DFT results

According to DFT (PBEsol), L10 TiAl has a volume of the conventional unit cell of 31.57 Å³ and a number of formula units Z of 1. According to MACE-MPA-0 (machine-learned potential), ZrCrS2 in Pmm2, orthorhombic (remark: not the ground state) has a unit-cell volume of 68.65 Å³, a number of atoms in the cell of 4 and a volume per atom of 17.16 Å³. According to rVV10, H2AlI5 in P1 has a unit cell volume of 268.3 Å³, a number of formula units Z of 1 and a volume per atom of 33.54 Å³. At the DFT (PBEsol) level, Ba3CaRu2Se9 in P-3m1 shows a volume of the unit cell (15 atoms) of 389.4 Å³. At the r2SCAN meta-GGA level, ScPt2Au in P4/mmm shows a cell volume V (Z = 1) of 65.24 Å³. According to r2SCAN meta-GGA, GaSbO4 in Cmmm, orthorhombic has a cell volume of 129.2 Å³ and a number of atoms in the cell of 12. At the GFN1-xTB (tight binding) level, InGa3As4 in Amm2 shows a unit-cell volume of 411.4 Å³ and a number of atoms in the cell of 16. According to PET-MAD-S 1.6 (machine-learned potential), Ga2Mg5Bi in I4/mmm has a cell volume V of 343.5 Å³ and a number of formula units Z of 2. At the r2SCAN+D4 level, chalcopyrite AgAlSe2 shows a unit cell volume of 389.0 Å³, a number of atoms in the cell of 16 and a volume per atom of 24.31 Å³. According to r2SCANh, Zn2SiSe4 in I-42m, tetragonal has a unit cell volume of 335.4 Å³ and a number of formula units Z of 2. According to r2SCAN+rVV10, Rb2In2Te3Se in Fmm2, orthorhombic has a unit-cell volume (32 atoms) of 1112 Å³ and a volume per atom of 34.74 Å³. According to DFT (PBEsol), MnFe3 in P4/mmm, tetragonal has a unit cell volume (4 atoms) of 43.03 Å³. According to EAM (force field), CuNi in P-6m2, hexagonal has a unit-cell volume (2 atoms) of 23.05 Å³. At the r2SCAN meta-GGA level, Os4ZnAl6Ge in P2, monoclinic shows a unit-cell volume of 166.1 Å³ and a number of formula units Z of 1. At the DFT (PBEsol) level, CdPoO3 in Cc shows a cell volume of 293.2 Å³ and a number of atoms in the cell of 20. According to r2SCAN+rVV10, MnB2 in P6/mmm, hexagonal (remark: not the ground state; doubtful) has a unit cell volume (Z = 1) of 23.55 Å³ and a volume per atom of 7.850 Å³. At the r2SCAN+rVV10 level, Li5MgSbTe2 in Imm2, orthorhombic shows a cell volume (Z = 2) of 420.1 Å³. At the r2SCAN meta-GGA level, Cu2ZnTcO6 in P-1 shows a unit cell volume (20 atoms) of 209.2 Å³ and a volume per atom of 10.46 Å³. At the PET-OMAD-S (machine-learned potential) level, CdHg2Zn2Te5 in I-4m2, tetragonal shows a cell volume V of 635.7 Å³ and a number of atoms in the cell of 20. According to DFT (PBEsol), In2Ga3AlAs6 in Cm, monoclinic has a cell volume (24 atoms) of 586.6 Å³ and a volume per atom of 24.44 Å³. According to DFT (PBEsol), CsKSn2Cl6 in P4/mmm, tetragonal has a conventional cell volume of 331.1 Å³ and a number of formula units Z of 1. According to DFT-LDA, Ta2O5 in Cmmm, orthorhombic has a cell volume (14 atoms) of 188.9 Å³. At the PET-OMAD-S (machine-learned potential) level, Ta2Nb2CN3 in I4/mmm, tetragonal shows a cell volume V (Z = 2) of 170.2 Å³. According to r2SCAN+U, Ni3MoO6 in R3, rhombohedral has a volume of the unit cell (hexagonal axes, 30 atoms) of 307.5 Å³.